Calculated properties

tetragonal CsAuSe2 (space group P4/mbm) was studied in r2SCAN, where its magnetic moment equals 0.00 μB/formula unit.
Within r2SCAN, tetragonal TaIrCoNi (space group I-4m2) (remark: another spin order may be lower) is found to have a magnetic moment of 1.72 μB/formula unit.
tetragonal Mg2ZrTl (space group P4/mmm) was studied in r2SCAN (remark: the magnetic order is undecided), where its magnetic moment equals 0.00 μB/formula unit.
Within r2SCAN, orthorhombic Mo4AgB4Sb (space group C2221) is found to have a magnetic moment of 0.00 μB/formula unit.
CdBeTe2 (space group P-42c) was studied in r²SCAN+rVV10, where its magnetic moment equals 0.00 μB/formula unit.
Within r²SCAN+rVV10, Li2NiO2 (space group Immm) is found to have a magnetic moment of 0.00 μB/formula unit.
monoclinic BaAgMgF7 (space group P21/c) was studied in r2SCAN, where its magnetic moment equals 0.00 μB/formula unit.
hexagonal Mo2Ni3Ge (space group P63/mmc) was studied in r2SCAN (remark: the magnetic order is undecided), where its magnetic moment equals 0.00 μB/formula unit.
tetragonal Cr2GeO4F2 (space group P42/mnm) was studied in PBE, where its magnetic moment equals 0.00 μB/formula unit.
tetragonal Ba2Gd5Sb5Te2 (space group I4/mmm) was studied in r2SCAN, where its magnetic moment equals 0.00 μB/formula unit.
hexagonal Hf2ZrN (space group P63/mmc) was studied in r2SCAN, where its magnetic moment equals 0.00 μB/formula unit.
Within r2SCAN, hexagonal Hf2Zr3Sb3Se (space group P63/mcm) is found to have a magnetic moment of 0.00 μB/formula unit.